DFT results

Sc₂RuAg₂ (I4/mmm, no. 139) / DFT-r2SCAN / interband ε2 (3 eV) 13 / interband ε2 (5 eV) 7.7
SrPt4Si4 (I422) / DFT-r2SCAN / interband ε2 (3 eV) 19 / interband ε2 (5 eV) 8.2
InSn₂ (C2/m, no. 12) / DFT-r2SCAN / interband ε2 (0.5 eV) 116 / interband ε2 (0.75 eV) 69 / interband ε2 (1 eV) 51 / interband ε2 (1.25 eV) 45 / interband ε2 (1.5 eV) 39 / interband ε2 (2 eV) 23
La₃YGa₄ (P4/mmm, no. 123) / DFT-r2SCAN / interband ε2 (3 eV) 10 / interband ε2 (5 eV) 5.5
Ca₂Au₆Ga (P3̄m1, no. 164) / DFT-r2SCAN / interband ε2 (3 eV) 4.9 / interband ε2 (5 eV) 5.7
ErIrSn (P6̄2m, no. 189) / DFT-r2SCAN / interband ε2 (3 eV) 17 / interband ε2 (5 eV) 10
Ta2NiRh2 (Cmc21) / DFT-r2SCAN / interband ε2 (3 eV) 25 / interband ε2 (5 eV) 15
La₂IrBr (R3̄m, no. 166) / r²SCAN+rVV10 / interband ε2 (3 eV) 9.6 / interband ε2 (5 eV) 8.1
AuRhSe₄ (P2/m, no. 10) / DFT-r2SCAN / interband ε2 (0.5 eV) 0.00 / interband ε2 (0.75 eV) 1.1 / interband ε2 (1 eV) 6.6 / interband ε2 (1.25 eV) 11 / interband ε2 (1.5 eV) 17 / interband ε2 (2 eV) 20
ZrTaSe₄ (P2/m, no. 10) / r²SCAN+rVV10 / interband ε2 (3 eV) 3.7 / interband ε2 (5 eV) 9.9
Au₂CuGa (P4/mmm, no. 123) / DFT-r2SCAN / interband ε2 (0.5 eV) 56 / interband ε2 (0.75 eV) 25 / interband ε2 (1 eV) 13 / interband ε2 (1.25 eV) 14 / interband ε2 (1.5 eV) 17 / interband ε2 (2 eV) 13
ScAg₂Ga (F4̄3m, no. 216) / DFT-r2SCAN / interband ε2 (0.5 eV) 21 / interband ε2 (0.75 eV) 18 / interband ε2 (1 eV) 25 / interband ε2 (1.25 eV) 36 / interband ε2 (1.5 eV) 27 / interband ε2 (2 eV) 12
ZrNi₆Al (P4/mmm, no. 123) / DFT-r2SCAN / interband ε2 (3 eV) 16 / interband ε2 (5 eV) 8.5
BaBiAs₂ (C2/m, no. 12) / r²SCAN+rVV10 / interband ε2 (0.5 eV) 5.2 / interband ε2 (0.75 eV) 7.2 / interband ε2 (1 eV) 8.4 / interband ε2 (1.25 eV) 12 / interband ε2 (1.5 eV) 14 / interband ε2 (2 eV) 16
beta-ditantalum hydride / DFT-r2SCAN / interband ε2 (3 eV) 16 / interband ε2 (5 eV) 16
Sr2GaSn (P21/m) / DFT-r2SCAN / interband ε2 (0.5 eV) 3.0 / interband ε2 (0.75 eV) 6.4 / interband ε2 (1 eV) 7.9 / interband ε2 (1.25 eV) 13 / interband ε2 (1.5 eV) 12 / interband ε2 (2 eV) 18
Ca₆ZnGa (I4/mmm, no. 139) / DFT-r2SCAN / interband ε2 (3 eV) 4.0 / interband ε2 (5 eV) 3.7
SrMg₂GaSi (I4mm, no. 107) / DFT-r2SCAN / interband ε2 (0.5 eV) 8.5 / interband ε2 (0.75 eV) 4.3 / interband ε2 (1 eV) 6.6 / interband ε2 (1.25 eV) 17 / interband ε2 (1.5 eV) 22 / interband ε2 (2 eV) 22
MgGaAl₂ (P4/mmm, no. 123) / DFT-r2SCAN / interband ε2 (0.5 eV) 157 / interband ε2 (0.75 eV) 55 / interband ε2 (1 eV) 52 / interband ε2 (1.25 eV) 41 / interband ε2 (1.5 eV) 50 / interband ε2 (2 eV) 31
LaIr (P6₃/mmc, no. 194) / DFT-r2SCAN / interband ε2 (3 eV) 15 / interband ε2 (5 eV) 12
FeCo₄ (I4/mmm, no. 139) / DFT-r2SCAN / interband ε2 (0.5 eV) 70 / interband ε2 (0.75 eV) 27 / interband ε2 (1 eV) 19 / interband ε2 (1.25 eV) 9.3 / interband ε2 (1.5 eV) 8.2 / interband ε2 (2 eV) 13
Rb2ScSe3 (Cmcm) / r²SCAN+rVV10 / interband ε2 (0.5 eV) 0.00 / interband ε2 (0.75 eV) 0.00 / interband ε2 (1 eV) 0.04 / interband ε2 (1.25 eV) 0.30 / interband ε2 (1.5 eV) 0.35 / interband ε2 (2 eV) 0.39
indium monoselenide (InSe) (Pmmn, no. 59) / r²SCAN+rVV10 / interband ε2 (0.5 eV) 0.04 / interband ε2 (0.75 eV) 0.19 / interband ε2 (1 eV) 0.23 / interband ε2 (1.25 eV) 0.61 / interband ε2 (1.5 eV) 2.9 / interband ε2 (2 eV) 5.7
BaNi₂Si₂ (P4/nmm, no. 129) / DFT-r2SCAN / interband ε2 (3 eV) 7.9 / interband ε2 (5 eV) 7.8
BaSnP (P4/nmm) / r²SCAN+rVV10 / interband ε2 (0.5 eV) 1.4 / interband ε2 (0.75 eV) 1.5 / interband ε2 (1 eV) 2.4 / interband ε2 (1.25 eV) 9.3 / interband ε2 (1.5 eV) 8.4 / interband ε2 (2 eV) 11
MgPd₄Zn (C2/m, no. 12) / DFT-r2SCAN / interband ε2 (0.5 eV) 27 / interband ε2 (0.75 eV) 13 / interband ε2 (1 eV) 16 / interband ε2 (1.25 eV) 18 / interband ε2 (1.5 eV) 18 / interband ε2 (2 eV) 13
gamma-Rh₂Zn₁₁ / DFT-r2SCAN / interband ε2 (0.5 eV) 48 / interband ε2 (0.75 eV) 21 / interband ε2 (1 eV) 12 / interband ε2 (1.25 eV) 13 / interband ε2 (1.5 eV) 24 / interband ε2 (2 eV) 26
NbV₂Rh (Ama2, no. 40) / DFT-r2SCAN / interband ε2 (0.5 eV) 108 / interband ε2 (0.75 eV) 87 / interband ε2 (1 eV) 60 / interband ε2 (1.25 eV) 56 / interband ε2 (1.5 eV) 59 / interband ε2 (2 eV) 41
AuSiTe (C2/m, no. 12) / r²SCAN+rVV10 / interband ε2 (0.5 eV) 16 / interband ε2 (0.75 eV) 7.7 / interband ε2 (1 eV) 1.4 / interband ε2 (1.25 eV) 2.0 / interband ε2 (1.5 eV) 3.6 / interband ε2 (2 eV) 10
Sc₃Ni₄Sn₂Si₂ (Immm, no. 71) / DFT-r2SCAN / interband ε2 (0.5 eV) 36 / interband ε2 (0.75 eV) 19 / interband ε2 (1 eV) 23 / interband ε2 (1.25 eV) 22 / interband ε2 (1.5 eV) 22 / interband ε2 (2 eV) 20
FePt₄ (R3̄m, no. 166) / DFT-r2SCAN / interband ε2 (0.5 eV) 111 / interband ε2 (0.75 eV) 62 / interband ε2 (1 eV) 45 / interband ε2 (1.25 eV) 38 / interband ε2 (1.5 eV) 31 / interband ε2 (2 eV) 21
MgIn₅Sn₄ (P4/mmm, no. 123) / DFT-r2SCAN / interband ε2 (0.5 eV) 166 / interband ε2 (0.75 eV) 100 / interband ε2 (1 eV) 67 / interband ε2 (1.25 eV) 46 / interband ε2 (1.5 eV) 30 / interband ε2 (2 eV) 17